## CuSeS (P2/m, No. 10)
DFT-r2SCAN results
states at the Fermi level per eV per atom of its element (Cu 3d): 0.38
states at the Fermi level per eV per atom of its element (Se 4p): 0.43
states at the Fermi level per eV per atom of its element (S 3p): 0.47

## hexagonal Si₃N₄(10-10) deposited on SnSe(010) (Cmcm)
r²SCAN+rVV10 results
work of separation: 1.25 J/m²
shortest distance across: 2.23 Å
interface dipole: 2.43 eV

## FeSi₄P₄ (P1, No. 1), P vacancy, Wyckoff site 1a, (x, y, z) = (0.76, 0.64, 0.56), atomic chemical potentials minimizing the defect formation energy
r²SCAN with HSE06 band edges results
remark: further charges may be stable
formation energy with Fermi level in mid gap: 2.61 eV

## TlLaBr (P-3m1, No. 164)
r²SCAN+SOC results
valence split off energy: 0.85 eV
valence spin splitting: 0.00 meV
valence spin splitting coefficient α: 0.00 eV Å
conduction spin splitting: 0.00 meV
conduction spin splitting coefficient α: 0.00 eV Å